DFT results

monoclinic HfO2 (P21/c), Zr on Hf's site next to interstitial F
functional: DFT (r2SCAN)
remark: Zr_Hf–F_i(+1) can rearrange into a lower defect; the host may rearrange around Zr_Hf–F_i(0); Zr_Hf–F_i can rearrange into a lower defect
(+/0) thermodynamic transition level above the valence band edge: -0.10 eV

Ba2MgTeO6 (Fm-3m), holes
functional: HSE06+SOC
maximum PF/τ at room temperature: 32 ×10¹⁰ W/(m K² s)
maximum PF/τ at 600 K: 56 ×10¹⁰ W/(m K² s)
maximum PF/τ at 900 K: 66 ×10¹⁰ W/(m K² s)

KHoS2(10-14) on ZnTe(110)
functional: r²SCAN+rVV10
ideal work of separation (W_sep): 0.40 J/m^2
shortest film–substrate distance: 2.38 Å
dipole-induced potential shift at the interface: -1.16 eV

BAl6P6As (R3m)
functional: hybrid DFT (HSE06)
remark: without LO-TO splitting
highest-frequency Γ mode without LO–TO splitting: 728 cm^-1

Ag3InAl2Se6 (I-4)
functional: r²SCAN+SOC
remark: The undoped crystal's own electrons and holes change the coefficient by 10 μV/K or more up to 10¹⁸ per cm³ at 900 K, and the second set's often at heavier doping and lower temperature too. Those values hang on the gap, and on giving electrons and holes the same relaxation time. r2SCAN usually makes a gap too narrow. HSE06 gives these bands a gap of 1.75 eV
undoped Seebeck coefficient at 900 K: -604 μV/K

ordered Mg0.25Cd0.75O (Cmmm)
functional: DFT (r2SCAN)
√⟨u²⟩ per Cartesian component for Mg at 0 K: 0.055 Å
√⟨u²⟩ per Cartesian component for Cd at 0 K: 0.036 Å
√⟨u²⟩ per Cartesian component for O at 0 K: 0.059 Å

Ca3Cu4Zn2 (C2/m)
functional: DFT (r2SCAN)
ρλ product along the least favorable axis: 27.1 ×10⁻¹⁶ Ω m²

Co2In2Si3 (P-3m1)
functional: DFT (r2SCAN)
heat of formation: -0.25 eV/atom

Y2BiF11 (Ibam)
functional: DFT (r2SCAN)
energy separation ΔE to the next valence band: 0.00 eV

TlInF2 (Amm2)
functional: DFT (LDA)
V/N: 19.1 Å³/atom

Sr3Pa2PuP6 (C2/m)
functional: r²SCAN+rVV10
net spin moment: 0.47 Bohr magnetons per atom

alpha-Zn2V2O7 (C2/c), V 2p core level, reference: vanadium, in space group 229
functional: DFT (r2SCAN)
E_B referred to the valence-band maximum (VBM): 514.53 eV
XPS chemical shift: 2.43 eV
core-level shift in the initial-state approximation: 0.61 eV
final-state contribution to the core-level shift: 1.82 eV

Sr2Mg2ZnHg3Si4 (Cm)
functional: PET-OMat-S (machine-learned potential)
incompressibility: 51 GPa

film of MgSiAs2(001) on ZnSe(100), fit 2
functional: hybrid DFT (HSE06)
remark: not checked against measurements
valence band offset of MgSiAs2 with respect to ZnSe: 0.44 eV
conduction band offset of MgSiAs2 with respect to ZnSe: -0.16 eV

SmTl (Pm-3m)
functional: DFT (r2SCAN)
scattering efficiency of the strongest Raman line: 0 ×10⁻⁹ per cm per sr
summed Raman efficiency ΣS_i (all peaks): 0 ×10⁻⁹ per cm per sr

AuIn2Sn (P-3m1)
functional: DFT-PBEsol
modulus of rigidity (G): 19 GPa
Young's modulus of elasticity: 52 GPa

CmB4O8 (C2/c)
functional: DFT (r2SCAN)
Cm spin moment magnitude (with SOC): 5.97 μB
net spin magnetic moment including spin–orbit interaction: 5.83 μB per formula unit

YGaN2 (Pna2_1)
functional: r²SCAN with independent particles and HSE06's gap, at 589 nm
optical birefringence at λ = 589 nm (provided ħω is below the direct bandgap): 0.080
sub-direct-gap refractive index n(589 nm): 2.44

ZnBeS2 (Pmn2_1)
functional: DFT (r2SCAN)
heat of formation: -1.08 eV/atom

Mn3InC (Pm-3m)
functional: DFT (r2SCAN)
magnitude of the In quadrupole coupling constant: 44.5 MHz
maximum indium nuclear quadrupole resonance (NQR) frequency: 7.41 MHz
C-site V_zz: -0.49 ×10²¹ V/m²
quadrupole asymmetry parameter for carbon: 0.00

K2Ba2NpO6 (C2/m)
functional: r²SCAN+U
site-projected magnetic moment of Np: 1.07 μB

SrMgB2O5 (P2_1/c), Li(Mg) center
functional: r²SCAN with HSE06 band edges
remark: further charges may be stable
no. of unpaired electrons for defect charge 0: 1
no. of unpaired electrons for defect charge -1: 0.00

HgCd5S4Te2 (R3)
functional: PET-MAD-S 1.6+D3(BJ) (machine-learned potential)
lowest q = 0 optical phonon frequency ν_opt (minus sign if imaginary): 29.18 cm^-1

HfMnAuRh (F-43m)
functional: PBEsol+DMFT
calculated band gap: 0.00 eV